Calculations on Ga3PAs2 (P3m1) with DFT-LDA yield a conventional cell volume of 129.3 Å³ and a number of formula units Z of 1. With PET-OMat-S (machine-learned potential), we obtain for In2B6N5P3 (P3m1) a conventional cell volume of 168.8 Å³, a number of atoms in the cell of 16 and a volume per atom of 10.55 Å³. Calculations on Na3Mg2SbS6 (C2/m) with r²SCAN yield a conventional cell volume of 482.2 Å³ and a number of atoms in the cell of 24. With PET-OMat-S (machine-learned potential), we obtain for scandium yttrium aluminum nitride (Sc2YAlN4) (P4mm) a conventional cell volume (Z = 1) of 95.23 Å³ and a volume per atom of 11.90 Å³. Calculations on L10 CoPt with GGA-PBEsol yield a conventional cell volume (2 atoms) of 25.97 Å³ and a volume per atom of 12.98 Å³. With r²SCAN+rVV10, we obtain for the Ra-Ba-Pb compound Ra3Ba5Pb4 (P-3m1) a conventional cell volume (12 atoms) of 518.6 Å³. Calculations on titanium vanadium carbide (TiV3C3) (R3m) with r²SCAN yield a conventional cell volume (hexagonal axes, Z = 3) of 214.9 Å³. With r²SCAN+U, we obtain for calcite-type FeBO3 (R-3c) a conventional cell volume (hexagonal axes) of 270.3 Å³ and a number of atoms in the cell of 30. Calculations on ilmenite-type ZnSnO3 with SevenNet-l3i5 (machine-learned potential) yield a conventional cell volume (hexagonal axes, 30 atoms) of 357.9 Å³. Calculations on indium gallium nitride (InGaN2) (P-4m2) with DFT-LDA yield a conventional cell volume of 52.54 Å³ and a number of formula units Z of 1. Calculations on Ga8C (C2/m) with r²SCAN yield a conventional cell volume of 1324 Å³ and a number of formula units Z of 8. With HISS, we obtain for CaAgMgSi2 (I-4m2) a conventional cell volume of 199.2 Å³ and a number of atoms in the cell of 10. With r²SCAN, we obtain for Mn2Ni3 (I4/mmm) (remark: not the ground state) a conventional cell volume (Z = 2) of 120.1 Å³. Calculations on magnesium cadmium oxide (Mg3CdO4) (Cmmm) with MACE-MPA-0 (machine-learned potential) yield a conventional cell volume of 171.2 Å³ and a number of formula units Z of 2. Calculations on NiPdSi2 (Pmc21) with DFT-LDA yield a conventional cell volume of 103.6 Å³ and a number of formula units Z of 2. With GGA-PBEsol, we obtain for defect chalcopyrite MnGa2S4 a conventional cell volume of 297.1 Å³, a number of formula units Z of 2 and a volume per atom of 21.22 Å³.